Simulation summary

Crystal & Space group & Theory & Result \\
\hline
Na5PbSb & P4/mmm & r2SCAN meta-GGA & volume of the unit cell (7 atoms) 208.5 Å³ \\
Zr$_{2}$WSi$_{6}$ & C222 & vdW-DF2 & volume of the unit cell 299.1 Å³; number of atoms in the cell 18 \\
CoSnCl$_{5}$F & P1 & r2SCAN meta-GGA & volume of the unit cell (8 atoms) 171.9 Å³ \\
Zr$_{2}$PdAl$_{6}$ & P$\bar{3}$m1 & r2SCAN meta-GGA & volume of the unit cell (Z = 1) 154.1 Å³ \\